Q: What does rVV10 give for a sheet of Sn3CuO4 (Amm2) (1 layer)?
A: The cleavage energy Ecl is 0.4 J/m2.

Task: estimate the MACE-MPA-0 (machine-learned potential) result for Ti3Li (P4/mmm).
Answer: lowest zone-centre optic mode frequency (negative when imaginary) 121.2 cm-1

Task: estimate the r2SCAN meta-GGA result for LiSc2Mg5 (I4/mmm).
Answer: R(450 nm) 60 %, R(550 nm) 54 %, R(633 nm) 59 % and R(650 nm) 59 %

Q: What does r2SCAN meta-GGA give for Sr2ZnWO6 (P21/c)?
A: The average electron effective mass is 2.30 m0.